Computed values

| Crystal | Space group | Case | Functional | Remark | Result |
|---|---|---|---|---|---|
| rhombohedral Pt2Co4Pd | R3m | - | MACE-MPA-0 (machine-learned potential) | - | elastic constant C44 59.52 GPa; Poisson's ratio (Hill average) 0.328; longitudinal speed of sound in a polycrystal 4.901 km/s; transverse speed of sound in a polycrystal 2.481 km/s; elastic Debye temperature 349.1 K |
| triclinic In2AlGaS4 | P1 | on the lattice of In2AlGaSe4 | DFT-PBEsol | - | calculated band gap 0.99 eV |
| orthorhombic Mo2NiCuAl4 | Amm2 | - | vdW-DF3-opt1 | - | calculated band gap 0.00 eV |
| tetragonal LaTiIr2Al | I-4m2 | - | DFT (r2SCAN) | metallic, and in good metals electrons carry most of the heat | bulk over shear modulus 6.73; longitudinal sound speed 4.06 km/s; transverse sound speed 1.43 km/s; mean sound speed 1.63 km/s; Debye temperature 180 K; minimum lattice thermal conductivity 0.53 W/(m K) |
| orthorhombic neodymium(III) telluride (Nd2Te3) | Pnma | at 600 K | r2SCAN+rVV10 | - | lattice thermal conductivity 1.0 W/(m K); isotopically pure lattice thermal conductivity 1.1 W/(m K); lattice thermal conductivity in 100 nm grains 0.92 W/(m K); lattice thermal diffusivity 0.83 mm²/s; isochoric heat capacity 1.27 MJ/(m³ K); heat capacity weighted anharmonic linewidth percent of frequency 2.5 |
| tetragonal LiIn2AsSe2 | I-4m2 | - | r2SCAN + spin-orbit coupling | - | r2SCAN gap with the coupling 0.99 eV |
| orthorhombic Ba2CdNpS5 | Cmc21 | - | r2SCAN+rVV10 | - | magnetisation 0.15 T |
| a-Te-Si-S (30 at.% Si and 20 at.% S, balance Te) | - | - | r2SCAN+rVV10 | a learned potential made the glass; this method failed its lab check; its conductivities tend to be low | Allen-Feldman thermal conductivity (100 K) 0.103 W/(m K); Allen-Feldman thermal conductivity (150 K) 0.109 W/(m K); Allen-Feldman thermal conductivity (200 K) 0.113 W/(m K); Allen-Feldman thermal conductivity (250 K) 0.115 W/(m K); Allen-Feldman thermal conductivity (400 K) 0.118 W/(m K); Allen-Feldman thermal conductivity (500 K) 0.119 W/(m K) |
| Mg2InNbO6 | R3 | - | r2SCAN shifted to the HSE06 gap | - | refractive index at long wavelengths 2.00; electronic permittivity 3.98; refractive index at 589 nm 2.04; birefringence at long wavelengths 0.051; birefringence at 589 nm 0.056; Abbe number 31 |
| cubic Ce6Mg23As | Fm-3m | - | DFT (r2SCAN) | - | states at the Fermi level 0.65 per eV per atom |
| Ag3RuS8 | R-3 | - | r2SCAN+rVV10 | - | formation energy -0.24 eV/atom |
| orthorhombic ScZr5Al2 | Pbam | - | DFT (r2SCAN) | - | colour CIELAB (L*) 81; colour CIELAB (a*) -1; colour CIELAB (b*) 3; colour CIELAB (C*) 3 |
| InAsO2 | R-3m | on the lattice of InScO2 | DFT (r2SCAN) | - | calculated band gap 0.00 eV |
| orthorhombic CaMgIr | Pnma | - | DFT (r2SCAN) | - | elastic constant (C44) 48.6 GPa; elastic constant (C55) 34.0 GPa; elastic constant (C66) 44.6 GPa |
| monoclinic Al8N2AsP3Sb2 | C2 | - | LMBJ | - | calculated smallest direct gap 1.558 eV |
| Ga5Al3Se5S3 | P3m1 | at 3 GPa | rev-vdW-DF2 | - | mean electron effective mass 0.45 m_e |